Computed values

PtLaAsO6 in P312 / vdW-DF-cx / unit cell volume (Z = 1): 118.9 Å³
Zn6Ti2Sc in P6/mmm / DFT-PBEsol / conventional cell volume: 136.9 Å³ / number of formula units Z: 1
RuCo3La4O12 in P-1 / r2SCAN+U / volume of the unit cell: 242.8 Å³ / number of atoms in the cell: 20
ordered In0.5Ga0.5As in Pca2_1 / r2SCAN+rVV10 / volume of the conventional unit cell (32 atoms): 804.2 Å³
In2Sc2KCs3O8 in C2/m / SevenNet-l3i5 (machine-learned potential) / unit cell volume: 528.5 Å³ / number of formula units Z: 2 / volume per atom: 16.52 Å³
ordered In0.5Ga0.25Al0.25As in Pmm2 / MACE-MPA-0 (machine-learned potential) / cell volume: 212.5 Å³ / number of atoms in the cell: 8
TbNdTl2Se4 in P2/m / r2SCAN+rVV10 / cell volume (8 atoms): 236.1 Å³
AlIn7Sb8 in R3m / DFT-r2SCAN / volume of the conventional unit cell (hexagonal axes): 1654 Å³ / number of formula units Z: 3